DFT results

We ran r2SCAN meta-GGA on tetragonal Ta2SiH (I4/mcm) and found that its unit cell volume (Z = 4) is 198.7 Å³.
When TaCo2 (I41/amd) is calculated with DFT (PBEsol), the unit cell volume is 294.5 Å³ and the number of formula units Z is 8.